Calculated properties

Formula & Theory & Interface energy [J/m²] \\
\hline
ScGa contact to ZnO(000$\bar{1}$) & r²SCAN & -6.22 \\
TiSi contact to β-Ga$_{2}$O$_{3}$(001) & r²SCAN & -3.13 \\
HfW$_{2}$ contact to InAlAs$_{2}$(110) & r²SCAN & 0.78 \\
RuB$_{2}$ contact to Ge(111) & r²SCAN & 1.46 \\